{"compound": "Pb7S5SeTe", "space_group": "No. 160", "method": "PBEsol", "unit-cell volume (hexagonal axes) [Å³]": 1136, "number of atoms in the cell": 42, "volume per atom [Å³]": 27.06}
{"compound": "GeMgO5Sr2", "space_group": "No. 46", "method": "r2SCAN", "unit cell volume [Å³]": 504.0, "number of atoms in the cell": 36}
{"compound": "O8Rh4Y", "space_group": "No. 166", "method": "r2SCAN", "cell volume V (hexagonal axes, 39 atoms) [Å³]": 495.7}
{"compound": "Rb2AuVF8", "space_group": "Immm", "method": "PBE+U", "cell volume V (Z = 2) [Å³]": 442.6}
{"compound": "LuMgNO", "space_group": "No. 51", "method": "BEEF-vdW", "unit cell volume (8 atoms) [Å³]": 112.5, "volume per atom [Å³]": 14.06}
{"compound": "F6FeTl", "space_group": "No. 148", "method": "r2SCAN", "cell volume (hexagonal axes, Z = 3) [Å³]": 334.1}
{"compound": "bct elemental tin", "space_group": "No. 139", "method": "AM05", "unit cell volume (2 atoms) [Å³]": 52.22}
{"compound": "TiV8Mo3", "space_group": "P3m1", "method": "r2SCAN", "unit cell volume [Å³]": 171.0, "number of formula units Z": 1, "volume per atom [Å³]": 14.25}